At the r²SCAN+rVV10 level, CrAsSe3 (space group Pnma) shows a vibrational free energy (50 K) of 30 meV/atom, a vibrational free energy (100 K) of 25 meV/atom, a vibrational free energy (200 K) of 5 meV/atom, a vibrational free energy (298 K) of -26 meV/atom, a vibrational free energy (600 K) of -164 meV/atom and a vibrational free energy (1000 K) of -407 meV/atom.
According to DFT-PBEsol, MgCdSi2Sb4 (space group I-4) has a mean electron mass of 0.06 electron masses.
According to r²SCAN + SOC, Ba₆Te₂Se₃S (space group C2/m, No. 12) has a undoped Seebeck coefficient (900 K) of -508 μV/K.
According to DFT-r2SCAN, yttrium platinum silicide (Y₂PtSi) (space group P2₁/m, No. 11) has a reflectance (450 nm) of 41 %, a reflectance (550 nm) of 51 %, a reflectance (633 nm) of 54 % and a reflectance (650 nm) of 54 %.